HSE06 run on orthorhombic EuTa2WS6 (Amm2, No. 38), temperature: 300 finished: relative contribution of four-phonon processes to the scattering of heat-carrying modes at room temperature, from the Boltzmann transport equation with HSE06 = 7.1 %, HSE06 BTE mean free path Λ50 at 50% thermal conductivity accumulation at room temperature = 43.5 nm